Computed values

Compound; Symmetry; Method; Result
Pd2As; #189; r²SCAN; NN Pd–As separation 2.48 Å
YMg2Pt2; Cmc21; r²SCAN; "NN Mg–Pt separation 2.58 Å; NN Y–Pt separation 2.92 Å"